| compound | symmetry | case | method | remark | result |
|---|---|---|---|---|---|
| NaNbO₃–LaGaₓSc₁₋ₓO₃ (x = 0.25) heterointerface, strained to SrTiO₃ (001) | - | - | a dielectric-dependent hybrid + SOC | this method failed a lab check: barrier for electrons | ΔEc (second layer relative to the first layer) 3.09 eV |
| AlLa₃O₆ | Cmc2₁ | Cl substitutional on O, Wyck. 4a, frac. coords. 0 0.45 0.69 | r2SCAN with HSE06 band edges | further charges may be stable | zero-phonon line for hole capture in charge state -1 4.88 eV; Franck–Condon shift for hole capture at charge -1 1.05 eV; ⟨ħω⟩ (h⁺ capture, initial q = -1) 60 meV; lower-bound estimate of the Huang–Rhys parameter S for hole trapping in charge state -1 17.6; classical activation barrier to radiationless hole capture at a centre of charge -1 3.46 eV; PL band maximum ħω_max for radiative capture of a VBM hole in charge state -1 3.82 eV |
| CCaCo₂P | Cmcm | - | r2SCAN | - | unscreened intraband plasma energy 3.55 eV; minimum unscreened ħω_p over polarizations 2.82 eV; energy of the lowest plasmon mode 7.79 eV; solar-weighted absorptance of an optically thick sample 49 %; T_lum (film thickness 10 nm) 23 %; bandwidth of hyperbolic dispersion 0.00 eV |
| LuN(100) (Fm-3m)/SrTiO₃(100) (Pm-3m) | - | - | r2SCAN+rVV10 | - | W_sep 1.73 J/m2; shortest distance across the interface 2.12 Å; interfacial dipole -1.28 eV |